Computed values

BaCdTe2 (space group Pnma), temperature: 300, bands: hse06, doping: 19
functional: r2SCAN's bands fitted to HSE06's (with spin-orbit coupling)
HSE06+SOC band gap of the bands used (negative for band overlap): 1.75 eV

Cs2CaH4 (space group I4/mmm), temperature: 600, bands: hse06, doping: 20
functional: r2SCAN's bands fitted to HSE06's (with spin-orbit coupling)
HSE06+SOC band gap of the bands used (negative for band overlap): 4.07 eV